Simulation summary

| formula | space group | functional | result |
|---|---|---|---|
| PuTe | #221 | r2SCAN | cell volume (Z = 1) 55.74 Å³ |
| Zn3Pb2S5 | #160 | PET-OMAD-S (machine-learned potential) | cell volume (hexagonal axes) 721.8 Å³; number of formula units Z 3 |
| Ge3Sn | #115 | PET-OMAD-S (machine-learned potential) | cell volume 102.5 Å³; number of formula units Z 1 |
| CoMnAs | #189 | r2SCAN | cell volume 118.4 Å³; number of formula units Z 3 |
| RbSbSe2 | #15 | r2SCAN+rVV10 | cell volume (16 atoms) 566.4 Å³ |
| NbScCaBaO6 | #146 | r2SCAN | cell volume (hexagonal axes, 30 atoms) 400.6 Å³ |
| Ni4Pd2Pt3Fe3 | #25 | EAM (force field) | cell volume 150.7 Å³; number of atoms in the cell 12 |
| ClF·HF | #4 | r2SCAN+D4 | cell volume (Z = 2) 148.8 Å³ |
| MoF3 | Pm-3m | PBE | cell volume 68.88 Å³; number of formula units Z 1 |
| AlInO3 | #155 | PBE | cell volume (hexagonal axes) 327.0 Å³; number of formula units Z 6 |
| InCuBaS3 | #63 | vdW-DF3-opt2 | cell volume 523.9 Å³; number of formula units Z 4 |
| ordered In0.5Sc0.5N | #33 | PBEsol | cell volume 236.6 Å³; number of atoms in the cell 16 |
| Sn2AuPd | #164 | r2SCAN | cell volume (4 atoms) 85.40 Å³; volume per atom 21.35 Å³ |
| ScTaFeSi2 | C2/m | r2SCAN | cell volume 296.6 Å³; number of atoms in the cell 20; volume per atom 14.83 Å³ |
| L21 InPd2Ti | - | PET-OMat-S (machine-learned potential) | cell volume (Z = 4) 269.1 Å³ |
| GaAlLi2Te4 | #82 | PBEsol | cell volume 471.2 Å³; number of formula units Z 2 |
| Pt2Br3F5 | #2 | rev-vdW-DF2 | cell volume 376.0 Å³; number of formula units Z 2 |
| TiAl5 | Cm | r2SCAN+D3(BJ)+SOC | cell volume (12 atoms) 188.2 Å³; volume per atom 15.69 Å³ |
| Bi5In4Sr5 | #104 | r2SCAN+rVV10 | cell volume (Z = 2) 930.7 Å³ |
| NbRu5Si4 | P4/mmm | PET-OMAD-S (machine-learned potential) | cell volume 129.1 Å³; number of atoms in the cell 10; volume per atom 12.91 Å³ |
| Sn3Ni4CoY2 | #115 | r2SCAN | cell volume (Z = 1) 180.8 Å³; volume per atom 18.08 Å³ |
| RbCeS2 | R-3m | BEEF-vdW | cell volume (hexagonal axes, 12 atoms) 367.4 Å³ |
| Ga3Al2N3O3 | #25 | HSE06 | cell volume 131.4 Å³; number of formula units Z 1; volume per atom 11.94 Å³ |
| BiAuNi2 | #225 | PBEsol | cell volume (16 atoms) 246.7 Å³; volume per atom 15.42 Å³ |
| Li3Tl2Cd6InTe4Se8 | P2 | r2SCAN+rVV10 | cell volume 708.0 Å³; number of formula units Z 1 |
| Bi3Ga3Te4Se2 | #2 | PBEsol | cell volume 337.0 Å³; number of atoms in the cell 12 |
| GaTlTe2 | #140 | r2SCAN+rVV10 | cell volume 492.2 Å³; number of atoms in the cell 16; volume per atom 30.76 Å³ |
| ReO3 | P4/mmm | PET-OMat-S (machine-learned potential) | cell volume (Z = 1) 54.46 Å³ |
| Hg6PbSe7 | #160 | MACE-MPA-0 (machine-learned potential) | cell volume (hexagonal axes, 42 atoms) 1361 Å³; volume per atom 32.40 Å³ |
| GaSiO3 | #162 | r2SCAN | cell volume (10 atoms) 114.2 Å³ |
| AlFeMn | #129 | PET-OMat-S (machine-learned potential) | cell volume (Z = 2) 70.57 Å³ |
| NbCr4Mo5 | P4/mmm | r2SCAN | cell volume 141.8 Å³; number of atoms in the cell 10 |